First-principles data

HSEsol gives CoPrGe₃ (space group I4mm) (remark: other calculations of this phase find no net moment) a total spin moment per formula unit of 2.06 μB.
r2SCAN meta-GGA gives MnTe2 (space group I41/amd) a total spin moment per formula unit of 3.36 μB.
r2SCAN meta-GGA predicts that CoLa₉ (space group P3̄m1) has a total spin moment per formula unit of 1.70 μB.
HSE06+D3 gives GeSi₉ (space group R3̄m) a total spin moment per formula unit of 0.00 μB.
r2SCAN meta-GGA gives TmNiGe3 (space group Cmmm) (remark: 4f moments left out) a total spin moment per formula unit of 0.00 μB.
r2SCAN+rVV10 gives KNbS2 (space group P21/m) (remark: the magnetic order is undecided) a total spin moment per formula unit of 0.00 μB.
r2SCANh gives Ba₉As₂Se₆ (space group Cmcm) a total spin moment per formula unit of 0.00 μB.
r2SCAN+rVV10 predicts that CrBiBr₆ (space group C2) has a total spin moment per formula unit of 3.00 μB.
r2SCAN+rVV10 gives CdZnSnBiSbTe (space group P3m1) a total spin moment per formula unit of 0.00 μB.
r2SCAN meta-GGA gives CuFrF₃ (space group C2/c) a total spin moment per formula unit of 0.00 μB.
GGA-PBE predicts that molybdenum diphosphide (space group C2/m) has a total spin moment per formula unit of 0.00 μB.
r2SCAN+rVV10 predicts that Bi₂SbSe₅ (space group P2/c) has a total spin moment per formula unit of 0.00 μB.
GGA-PBEsol gives Tl₂Co₂Ir₂ZrHf (space group P4̄m2) (remark: another spin order may be lower) a total spin moment per formula unit of 2.09 μB.
r2SCAN+rVV10 predicts that Zr₂SiAsSe₂ (space group P4̄m2) has a total spin moment per formula unit of 0.00 μB.
r2SCAN meta-GGA gives CrZrNbN₃ (space group I4mm) (remark: not the ground state) a total spin moment per formula unit of 2.44 μB.
r2SCAN meta-GGA gives Cu₂KS₄ (space group P4̄m2) a total spin moment per formula unit of 0.00 μB.